DFT results

HfSc3Rb3Se8 [R-3m]; r²SCAN+rVV10 shifted to the HSE06 gap; refractive index for 589 nm light polarised normal to the c axis: 2.84; n (E ∥ c, λ = 589 nm): 2.45